{"formula": "Zn2SiTe4", "sg": "I-4", "xc": "hybrid DFT (HSE06)", "calculated min. direct gap [eV]": 1.82, "calculated fundamental gap including spin–orbit effects [eV]": 1.46, "theoretical density [g/cm3]": 5.32, "E_compound − E_competing phases [meV/atom]": 28}
{"formula": "LiCaTiF6", "sg": "Cc", "xc": "r2SCAN+U", "minimum Ti–F interatomic distance [Å]": 1.94, "minimum Li–F interatomic distance [Å]": 1.99, "minimum Ca–F interatomic distance [Å]": 2.26}
{"formula": "MgIn2GaSn2", "sg": "No. 72", "xc": "DFT (r2SCAN)", "absorptive part of the interband relative permittivity at 3 eV": 12, "absorptive part of the interband relative permittivity at 5 eV": 2.3}
{"formula": "La2Au3Zn4In", "sg": "No. 115", "xc": "DFT (r2SCAN)", "Re(ε) at 633 nm": -7.4, "imaginary permittivity ε″ at 633 nm": 13}